Calculated properties

Q: What does DFT (r2SCAN) give for orthorhombic Rh$_6$Ga$_5$Sn in Cmmm, No. 65?
A: The states at the Fermi level is 0.31 per eV per atom.

Q: What does DFT-PBEsol give for orthorhombic NbFeB$_2$ in Pnma, No. 62?
A: The bulk modulus is 284 GPa.

Task: estimate the DFT (r2SCAN) result for orthorhombic Ba$_4$Ti$_3$O$_{10}$ in Fmm2, No. 42.
Answer: electronic permittivity 4.99, ionic permittivity 31.7, refractive index 2.23, birefringence 0.058, reflectance below the gap 0.146 and electronic polarisability 32.4 Å³ per formula unit

Q: What does DFT-PBEsol give for CsRbLiInH6 in P3m1 (remark: without LO-TO splitting)?
A: The highest zone-center phonon frequency is 1328 cm-1.

Task: estimate the r2SCAN+rVV10 result for C19H17NO2 in P-1.
Answer: hole mass (along c) 1.7 m_e and hole mass (at 9° from a) 12 m_e

Task: estimate the r2SCAN+rVV10+SOC result for the Sb$_{\mathrm{Sn}}$ defect in hexagonal Zr$_5$Sn$_3$C in P6$_3$/mcm, No. 193 (1 in every 12 substituted).
Answer: density of states within about 0.4 eV of the Fermi level 0.507 states/eV per atom

Task: estimate the MACE-MPA-0 (machine-learned potential) result for trigonal Y$_2$ZrN$_3$ in P$\bar{3}$m1, No. 164.
Answer: elastic constant C44 130.7 GPa, Poisson's ratio (Hill average) 0.214, longitudinal speed of sound in a polycrystal 7.620 km/s, transverse speed of sound in a polycrystal 4.594 km/s and elastic Debye temperature 629.9 K

Task: estimate the DFT (r2SCAN) result for YHfZn17 in R3m.
Answer: reflectance (450 nm) 63 %, reflectance (550 nm) 59 %, reflectance (633 nm) 59 % and reflectance (650 nm) 59 %

Q: What does r2SCAN with HSE06 band edges give for Al on Hf's site in HfW2O8 in P213 (remark: further charges may be stable)?
A: The unpaired electrons (charge 0) is 1 and the unpaired electrons (charge -1) is 0.00.

Q: What does DFT (r2SCAN) give for Ti20Ge9Sb3 in Pm?
A: The plasma frequency is 2.21 eV, the rms Fermi velocity is 2.11 ×10⁵ m/s, the resistivity times mean free path is 22.8 ×10⁻¹⁶ Ω m², the lowest plasma frequency is 1.55 eV, the highest plasma frequency is 3.07 eV and the resistivity times mean free path along best axis is 13.1 ×10⁻¹⁶ Ω m².

Task: estimate the hybrid DFT (HSE06) result for monoclinic La$_2$Ir$_2$Ge in C2/c, No. 15.
Answer: calculated band gap 0.00 eV

Q: What does hybrid DFT (HSE06) give for the S$_{\mathrm{N}}$ defect in 2H-AlN?
A: The transition level above valence band (+1/0) is 5.29 eV and the transition level below conduction band (+1/0) is 0.30 eV.

Task: estimate the DFT (r2SCAN) result for monoclinic Pb$_2$Cd$_2$STe$_3$ in C2/m, No. 12.
Answer: lattice constant a 14.45 Å, lattice constant b 4.402 Å, lattice constant c 7.538 Å, density 7.454 g/cm³, mean distance to the nearest neighbour 2.961 Å and β of the conventional cell 101.5 °

Q: What does r2SCAN+U give for rhombohedral GaAlCr$_2$O$_6$ in R3, No. 146?
A: The electron density of states mass is 3.7 m_e, the effective density of conduction states at 300 K is 1.8e+20 per cm³, the distance to the next conduction band of its spin is 0.33 eV, the distance to the conduction bottom of the other spin is 0.77 eV, the hole mass is 3.8 m_e and the hole density of states mass is 7.3 m_e.

Q: What does r2SCAN+rVV10 give for BiSn4Se5 in I4?
A: The resistivity times mean free path along worst axis is 45.5 ×10⁻¹⁶ Ω m².

Task: estimate the r2SCAN+U+rVV10 result for trigonal Bi$_3$Mn$_4$O$_{12}$(NO$_3$) in P312, No. 149.
Answer: electron mass (in the ab plane) 4.6 m_e

Q: What does DFT (r2SCAN) give for rhombohedral Ag$_3$Al in R3, No. 146?
A: The states at the Fermi level per eV per atom of its element (Ag 4d) is 0.026 and the states at the Fermi level per eV per atom of its element (Al 3p) is 0.22.

Q: What does r2SCAN+rVV10 give for monoclinic Nb$_2$PdTe$_6$ in C2/m, No. 12?
A: The elastic constant (C11) is 40.6 GPa, the elastic constant (C12) is 13.0 GPa, the elastic constant (C13) is 18.1 GPa, the elastic constant (C22) is 88.5 GPa, the elastic constant (C23) is 21.0 GPa and the elastic constant (C33) is 94.4 GPa.

Task: estimate the DFT (r2SCAN) result for monoclinic CoSbSe in P2/m, No. 10.
Answer: site moments (Se) 0.03 μB

Q: What does r2SCAN+rVV10 give for amorphous As32Ge18Se31S19 (remark: a learned potential made the glass)?
A: The density is 4.04 g/cm³.

Task: estimate the DFT (LDA) result for CaCdO2 in R-3m (remark: without LO-TO splitting).
Answer: highest zone-center phonon frequency 468 cm-1

Q: What does r2SCAN+rVV10 give for tetragonal NaMgAs(001) grown on orthorhombic Cu$_2$MgSiS$_4$(010)?
A: The work of separation is 0.34 J/m², the shortest distance across is 2.37 Å and the interface dipole is -0.95 eV.

Q: What does DFT (r2SCAN) give for tetragonal Ba$_4$Pd$_4$Ga in P4$_2$/n, No. 86?
A: The field gradient Vzz (Ba) is -11.1 ×10²¹ V/m², the field gradient's asymmetry (Ba) is 0.17, the quadrupole coupling size (Ba) is 63.5 MHz, the highest NQR line (Ba) is 31.9 MHz, the field gradient Vzz (Pd) is -10.7 ×10²¹ V/m² and the field gradient's asymmetry (Pd) is 0.57.

Task: estimate the DFT (r2SCAN) result for Ca2NAt in R-3m.
Answer: energy above hull 0.0 meV/atom, density 5.29 g/cm³ and formation energy with spin-orbit coupling -1.167 eV/atom

Task: estimate the DFT (r2SCAN) result for monoclinic La$_3$Y$_{13}$O$_{24}$ in C2, No. 5.
Answer: highest phonon frequency 608 cm-1, highest longitudinal phonon frequency at gamma 608 cm-1, mean phonon frequency 306 cm-1, Debye temperature of the mean phonon frequency 588 K, widest phonon gap 36 cm-1 and zero point energy 57.0 meV/atom

Task: estimate the DFT (r2SCAN) result for orthorhombic La$_3$RuN in Pnma, No. 62.
Answer: permittivity at 633 nm (ε1) 4.2 and permittivity at 633 nm (ε2) 19

Q: What does r2SCAN+rVV10 give for cubic LiGa(100) grown on tetragonal Cu$_2$CdSiTe$_4$(001)?
A: The shortest distance across is 2.47 Å and the interface dipole is -0.412 eV.

Q: What does r2SCAN+SOC give for CaGe3S4 in Cmcm (remark: The undoped crystal's own electrons and holes change the coefficient by 10 μV/K or more up to 10¹⁸ per cm³ at 900 K, and the second set's often at heavier doping and lower temperature too. Those values hang on the gap, and on giving electrons and holes the same relaxation time. r2SCAN usually makes a gap too narrow. HSE06 gives these bands a gap of 1.10 eV)?
A: The undoped carriers of each sign (600 K) is 9.6e+15 per cm³ and the undoped carriers of each sign (900 K) is 2.8e+17 per cm³.

Task: estimate the DFT (r2SCAN) result for the (001) surface of CsI2Br in Pnma (14.5 Å film).
Answer: calculated band gap 2.26 eV

Q: What does DFT (r2SCAN) give for Ti2Ni2In in P4/mbm?
A: The nearest neighbours (Ni–Ni) is 2.47 Å, the nearest neighbours (Ti–Ni) is 2.54 Å and the nearest neighbours (Ni–In) is 2.74 Å.

Q: What does DFT (r2SCAN) give for rock-salt TbS?
A: The highest phonon frequency is 301 cm-1, the mean phonon frequency is 183 cm-1, the Debye temperature of the mean phonon frequency is 352 K, the widest phonon gap is 167 cm-1, the zero point energy is 34.1 meV/atom and the isochoric specific heat at 298 K is 0.241 J/(g K).

Task: estimate the r2SCAN+rVV10 with HSE06 band edges result for the monoclinic NiWO$_4$(120)/rhombohedral Al$_2$O$_3$(01$\bar{1}$2) heterointerface, fit 2.
Answer: valence offset (film less substrate) 1.27 eV and conduction offset (film less substrate) -3.04 eV